W3MoFe8 [P3m1] was studied in r²SCAN, where its D(EF) with spin-orbit interaction equals 0.68 per eV per atom.

Within r2SCAN+rVV10, La₉Sb₅O₅ [P4/n, No. 85] is found to have a D(EF) with spin-orbit interaction of 0.34 per eV per atom.

AcNpPO₂ [Cmcm, No. 63] was studied in r²SCAN, where its D(EF) with spin-orbit interaction equals 0.01 per eV per atom.

Within r²SCAN, Ti₂Co₂IrPtAl₂ [P-4m2, No. 115] is found to have a D(EF) with spin-orbit interaction of 0.34 per eV per atom and an E_coh with spin-orbit coupling of 5.55 eV/atom.